Calculated properties

| Crystal | Space group | Theory | Result |
|---|---|---|---|
| cubic Cs₃YF₆ | Ia-3 | r²SCAN+rVV10 | net moment 0.00 μB/formula unit |
| CrSi2-type niobium digermanide | - | r²SCAN-L | net magnetic moment 0.00 μB per formula unit |
| rhombohedral Bi₃Cu₉Cd₃SnS₁₃ | R3 | DFT-HSE06 | M_tot 0.00 μB per formula unit |
| trigonal Bi₄Te | P-3m1 | r²SCAN+rVV10 | total magnetic moment 0.00 μB per formula unit |